DFT results

| Formula | Symmetry | System | Functional | Remark | Result | measured |
|---|---|---|---|---|---|---|
| beryllium carbide (Be2C) | Fm-3m | - | GW (G₀W₀@PBE) | - | computed direct gap Eg,dir 5.282 eV | - |
| Cs2Pt intermetallic | P6_3/mmc | - | r2SCAN | without LO-TO splitting | highest optical phonon frequency at Γ 81 cm⁻¹ | - |
| Zn2STe | P3m1 | +3% biaxial strain in the (0001) plane, other dimensions held | PBEsol | - | computed band gap 0.2 eV | unstrained ZnS0.5Te0.5 (alloy): band gap 2.36 eV |
| MoSeTe | P-6m2 | (0001) plane strained biaxially by +2% | rev-vdW-DF2 | - | cell volume per atom 23 Å3/atom | - |
| vacancy-ordered double perovskite Cs2TeCl6 | Fm-3m | - | the Bethe-Salpeter equation (on r2SCAN's bands) | - | S1 exciton binding energy (BSE) 0.844 eV; energy separation from S1 to the first bright excitonic state 0.000 meV; total oscillator strength of the lowest bright exciton 1.40 per nm³; singlet–triplet energy gap ΔEST 1052.7 meV | - |
| calcite-type MgCO3 | - | (0001) plane strained biaxially by -1% | PBEsol | - | harmonic mean of the directional hole effective masses 2.961 m0; E_strained − E_unstrained 1.895 meV/atom; direction-averaged in-plane stress σip (positive for tension) -2.946 GPa | - |
| CsZnSb(SO4)3 | P6_3 | - | r2SCAN | - | decomposition energy ΔEd (compound minus competing phases) 55 meV/atom | - |
| Ga-doped Ge with a doping level of 10^20.37 cm⁻³ and a growth temperature of 900 °C | - | - | HSE (25% exact exchange in Si, 33% in Ge) defect energies with mass action | in holes, at the solubility limit | log10 doping limit (cm⁻³) 20.72 | - |
| platinum sulfide (PtS2) | P-3m1 | two-dimensional structure, layer count 3 | PBE+D3(BJ) | - | cleavage energy 0.6 J m⁻² | - |
| SnHPO3 | Cc | - | r2SCAN+rVV10 | - | formation energy from the elements -1.7 eV per atom | - |
| potassium lithium niobium sulfide (KLi2NbS4) | I-42m | - | r2SCAN+D3 | - | formation energy from the elements -1.4 eV per atom | - |
| gallium hafnium sulfide (Ga2HfS4) | P-3m1 | - | r2SCAN+rVV10 | - | cell volume per atom 22 Å3/atom | - |
| ilmenite-type CuVO3 | R-3 | - | PBE | - | D_calc 5.28 g cm⁻³; decomposition energy ΔEd (compound minus competing phases) 44 meV/atom; cohesive energy 5.36 eV per atom | - |
| barium hafnium technetium oxide (Ba2HfTcO6) | P4/mmm | - | r2SCAN | - | net magnetization 0.0 μB/atom | - |
| LiMg3In2 intermetallic | P-62m | - | r2SCAN | - | formation energy from the elements -0.1 eV per atom | - |
| strontium cerium aluminum oxide (SrCeAlO4) | I4mm | - | HSE06 | - | computed lowest direct bandgap 2.89 eV | - |